Simulation summary

Within r2SCAN+U, beta-RbMnCl3·2H2O is found to have a magnetic moment per formula unit of 0.00 μB.
Within r²SCAN, Fe3Ir2TeS12 (P21/m) is found to have a magnetic moment per formula unit of 0.00 μB.
Co4Ga (I4/m) was studied in WC, where its magnetic moment per formula unit equals 5.1 μB.
Within r2SCAN+rVV10, NaScS2 (R-3m) is found to have a magnetic moment per formula unit of 0.00 μB.
Within r²SCAN, CrTiO4 (Cmmm) is found to have a magnetic moment per formula unit of 2.00 μB.
Within r2SCAN+U, K3UF7 (I41/a) is found to have a magnetic moment per formula unit of 2.00 μB.
Within r²SCAN, VRuFePt (Pmmm) (remark: doubtful) is found to have a magnetic moment per formula unit of 2.51 μB.
Within r²SCAN, V2MnCo (P4/mmm) (remark: doubtful) is found to have a magnetic moment per formula unit of 1.89 μB.
Pb3NiN2O (P4/mmm) was studied in r2SCAN+SOC (remark: another spin order may be lower), where its magnetic moment per formula unit equals 1.37 μB.
Within PBEsol, LaRu2 (P63/mmc) is found to have a magnetic moment per formula unit of 0.00 μB.
FeSnPb2O6 (R3) was studied in r²SCAN (remark: another spin order may be lower), where its magnetic moment per formula unit equals 4.0 μB.
Within PBEsol, Sr3HfMn2O9 (P-3m1) is found to have a magnetic moment per formula unit of 0.00 μB.
Within r²SCAN, Ba2PbO4 (Pbam) is found to have a magnetic moment per formula unit of 0.00 μB.
Within r²SCAN, ZrCu2Si2 (I4/mmm) is found to have a magnetic moment per formula unit of 0.00 μB.
LiMg3CoO5 (R3m) was studied in r2SCAN+rVV10, where its magnetic moment per formula unit equals 0.00 μB.
Within r²SCAN, MgZnTcO4 (Imm2) is found to have a magnetic moment per formula unit of 0.00 μB.